| Crystal | Space group | Functional | Remark | Result |
|---|---|---|---|---|
| monoclinic Mg2CrVN4 | P2/m, #10 | r2SCAN | - | density 4.71 g/cm³; energy above competing phases 38 meV/atom; cohesive energy 4.89 eV/atom; states at Fermi level 0.14 per eV per atom |
| tetragonal Rh2ZnPdBi8 | I4/mmm, #139 | r2SCAN | - | density 10.87 g/cm³; mean distance to the nearest neighbour 2.913 Å; lattice constant a 6.776 Å; lattice constant c 13.63 Å; mean distance from Pd to its 8 nearest neighbours 2.954 Å; mean distance from Zn to its 8 nearest neighbours 3.011 Å |
| amorphous As35Sb17Te48 | - | a learned potential | - | density 5.591 g/cm³; number density 31.129 atoms/nm³; mean coordination 2.809 |
| trigonal TlTiSbO6 | P312, #149 | r2SCAN+U+rVV10 | - | density 7.13 g/cm³; energy above competing phases 33 meV/atom |
| monoclinic Cu2VO3 | C2/m, #12 | r2SCAN+U | - | density 5.63 g/cm³; energy above competing phases 59 meV/atom; states at Fermi level 0.22 per eV per atom |
| monoclinic Sr3MgRu2O9 | P21/c, #14 | r2SCAN | - | density 5.76 g/cm³ |
| monoclinic K2ZnPbO4 | P2/m, #10 | HSE06 | - | density 6.044 g/cm³; mean distance to the nearest neighbour 2.273 Å; lattice constant a 5.593 Å; lattice constant b 3.348 Å; lattice constant c 6.350 Å; β of the conventional cell 106.6 ° |
| orthorhombic YFeSi | Pnma, #62 | r2SCAN | - | density 5.31 g/cm³; energy above competing phases 79 meV/atom; cohesive energy 5.01 eV/atom; states at Fermi level 0.39 per eV per atom |
| hexagonal Sc2MoB6 | P6/mmm, #191 | r2SCAN | - | density 4.957 g/cm³; mean distance to the nearest neighbour 1.994 Å; lattice constant a 5.340 Å; lattice constant c 3.401 Å; mean distance from the Mo site to its 12 nearest neighbours 2.447 Å |
| LiSbSe2 | I41/amd | r2SCAN | - | density 5.16 g/cm³; energy above competing phases 11 meV/atom; cohesive energy 3.00 eV/atom; states at Fermi level 0.03 per eV per atom |
| orthorhombic Sr3CdS4 | Pmmm, #47 | r2SCAN | - | density 4.06 g/cm³; energy above competing phases 68 meV/atom; cohesive energy 4.27 eV/atom |
| CoN2Se2 | C2/m | r2SCAN+rVV10 | elastically unstable | density 4.28 g/cm³ |